## FrBi(SeO$_4$)$_2$ [R$\bar{3}$, no. 148]
r²SCAN results
energy separation between the two highest valence bands: 0.49 eV

## VRh$_4$Zn$_2$Sn [P4/mmm, no. 123]
r²SCAN results
V/N: 14.2 Å³/atom

## Ca2Pd3AuIn2 [P3m1]
r²SCAN results
Fermi-level DOS including spin-orbit effects: 0.43 per eV per atom

## Zr4NbAu3 [P4/mmm]
r²SCAN results
distance between the nearest zirconium and niobium atoms: 2.93 angstrom
distance between the nearest zirconium and gold atoms: 2.94 angstrom

## BaHoCuTe3 [Cmcm]
HSE06 results
heat of formation: -1.48 eV/atom

## InGaS$_3$ [Cmc2$_1$, no. 36], Ga$_\text{In}$ center, in the growth that favours it most
r2SCAN+rVV10 with HSE06 band edges results
defect formation enthalpy with the Fermi energy at midgap: 0.40 eV

## ScRuPdGa [F-43m], (110) surface, ending in ScRuPdGa over ScRuPdGa
r²SCAN results
isotropic part of the surface stress tensor (positive for tension): 2.7 N/m

## MnCu$_5$ [Cmmm, no. 65]
PBEsol+DMFT results
maximum dynamically screened moment of a d shell in the paramagnetic state: 3.580 μB
maximum instantaneous local moment of a d shell: 3.700 μB

## Ca2Ag3TaO6 [C2/m], at 600 K
r²SCAN results
lattice thermal conductivity along the a axis: 2.5 W/(m K)
lattice thermal conductivity κ$_l$ in the b direction: 2.6 W/(m K)
c-axis lattice thermal conductivity: 4.8 W/(m K)

## Li$_8$Nb$_2$O$_9$ [P$\bar{1}$, no. 2], N$_\text{O}$ center, site 2i at 0.1 0.38 0.66
r2SCAN with HSE06 band edges results
remark: further charges may be stable
number of unpaired electrons (q = +3): 2
number of unpaired electrons (q = +2): 1
number of unpaired electrons (q = 0): 1
number of unpaired electrons (q = -1): 0.00

## Rb$_3$CrS$_3$ [P$\bar{1}$, no. 2]
r2SCAN+rVV10 results
magnetic polarization J: 0.084 T

## Ba$_2$CaBi$_2$ [Cmc2$_1$, no. 36], hole transport
HSE06 with spin–orbit coupling results
maximum PF/τ at 300 K: 4.1 ×10¹⁰ W/(m K² s)
maximum PF/τ at 600 K: 9.9 ×10¹⁰ W/(m K² s)
maximum PF/τ at 900 K: 14 ×10¹⁰ W/(m K² s)